First-principles data

Formula  Symmetry  Theory  Result
Li3CePu2Se6  C2/m  hybrid DFT (HSE06)  calculated least direct gap 2.49 eV
HgAlAsTe  Pmm2  r2SCANh  calculated least direct gap 1.10 eV; density 6.27 g/cm³; energy above competing phases 93 meV/atom
C4H8Cl4N3O2P3  Cc  hybrid DFT (HSE06)  calculated least direct gap 5.78 eV; calculated band gap with spin-orbit coupling 5.78 eV
LiRuF4  P2_1/c  hybrid DFT (HSE06)  calculated least direct gap 2.86 eV